* Rb3BiCl6 (space group P21/c): r2SCAN+rVV10 V/N 33.8 Å3/atom
* inverse perovskite Ti3AlN: PET-OMAD-S (machine-learned potential) V/N 13.6 Å3/atom
* Mo4Ni3Si5 (space group Amm2): r²SCAN V/N 12.3 Å3/atom
* Pb2Cd2SSe3 (space group Cm, monoclinic), at 4.5 GPa: r²SCAN V/N 23.9 Å3/atom